Calculations on Ru5 W1 (P-62m, No. 189) with DFT (r2SCAN) yield a volume of the unit cell (Z = 1) of 83.23 Å³.
Calculations on Cd1 Ga4 In1 (I-4m2, No. 119) with DFT (r2SCAN) yield a unit cell volume of 250.5 Å³ and a number of atoms in the cell of 12.
Calculations on Ba2Zn2PBiO (P1) with DFT (PBEsol) (remark: doubtful: it relaxed to a cell whose proportions differ from the given one's by over 8%) yield a volume of the conventional unit cell (7 atoms) of 165.0 Å³.
With DFT (r2SCAN), we obtain for TiNb2N3 (P4/mmm) a cell volume (Z = 2) of 126.8 Å³.
Calculations on Ir1 La2 Zn1 (Amm2, No. 38) with DFT (r2SCAN) yield a unit cell volume (8 atoms) of 206.2 Å³.
With DFT (r2SCAN), we obtain for Co1 Cs1 O2 (Fd-3m, No. 227) a volume of the conventional unit cell (Z = 8) of 591.7 Å³.
Calculations on Co2 Mo2 Si3 Ti1 (Cmcm, No. 63) with DFT (PBE) yield a volume of the unit cell of 423.7 Å³, a number of atoms in the cell of 32 and a volume per atom of 13.24 Å³.
With PET-OMat-S (machine-learned potential), we obtain for Al3 Co1 Cu2 Sc2 Zr1 (Amm2, No. 38) a unit-cell volume of 296.5 Å³ and a number of atoms in the cell of 18.
Calculations on Pd6HfGe4 (P-6m2) with DFT (r2SCAN) yield a cell volume of 174.7 Å³, a number of atoms in the cell of 11 and a volume per atom of 15.89 Å³.
Calculations on Co3 La2 (Cmce, No. 64) with DFT (r2SCAN) yield a cell volume of 399.6 Å³ and a number of atoms in the cell of 20.
With Stillinger-Weber (force field), we obtain for ordered HgTe0.75Se0.25 (P-43m, No. 215) a unit cell volume of 258.0 Å³ and a number of atoms in the cell of 8.
With DFT (r2SCAN), we obtain for Pb5S2SeTe2 (I4mm) a unit cell volume of 624.6 Å³, a number of formula units Z of 2 and a volume per atom of 31.23 Å³.